Calculated properties

## Ca2NH [R-3m], gap: HSE06, wavelength: 589, thickness: 500
an independent-particle absorption spectrum (r²SCAN, shifted to HSE06's gap) results
calculated absorption onset relative to the band gap: 0.29 eV
polarization-dependent absorption edge shift: 0.06 eV
linear absorption coefficient at a wavelength of 589 nm: 0.00 per μm
photovoltaic efficiency limit for an absorber thickness of 500 nm: 2.6 %
589 nm refractive index: 2.29
birefringence (λ = 589 nm): 0.104

## K$_2$NiP$_2$ [Cmcm, orthorhombic], gap: HSE06, wavelength: 589, thickness: 500
an independent-particle absorption spectrum (r²SCAN+rVV10, shifted to HSE06's gap) results
calculated absorption onset relative to the band gap: 0.28 eV
polarization-dependent absorption edge shift: 0.20 eV
linear absorption coefficient at a wavelength of 589 nm: 1.51 per μm
photovoltaic efficiency limit for an absorber thickness of 500 nm: 18.9 %